DFT results

crystal  space group  theory  result
La2Ir4GeP3  P-4m2  r2SCAN meta-GGA  real permittivity ε′ at 633 nm 3.8; ε2 at 633 nm 14
CdIn2F4  I4/mmm  r2SCAN+rVV10  ΔE_hull 0.0 meV/atom; cohesive energy (E_coh) 3.62 eV atom⁻¹; D_calc 6.13 g/cc
BaZnInGa2  Imm2  r2SCAN meta-GGA  ωp 5.10 eV; root-mean-square Fermi velocity 8.21 ×10⁵ m/s; interconnect figure of merit ρλ 16.3 ×10⁻¹⁶ Ω m²; min. plasma freq. 4.06 eV; plasma frequency along the direction where it is highest 5.58 eV; best-axis ρλ 13.9 ×10⁻¹⁶ Ω m²
stannite Cu2CoSnS4  -  RPBE  spin moment per Co atom 2.07 μ_B